According to optB88-vdW, an I-on-Br substitution (I_Br) (site 1 of 2) in rhombohedral SnAg2GeBr6 (R3) (site fraction 1/18) has a calculated maximum bandgap in the neighbourhood of the Fermi energy of 2.363 eV and a calculated E_gap (HOMO-LUMO) of 2.363 eV.
At the HSE06 with spin–orbit coupling level, conduction-band electrons in ferruccite (NaBF4) shows a thermopower S with 1e+18 carriers/cm³ at 600 K of -524 uV/K, a thermopower S with 1e+19 carriers/cm³ at 600 K of -327 uV/K and a thermopower S with 1e+20 carriers/cm³ at 600 K of -146 uV/K.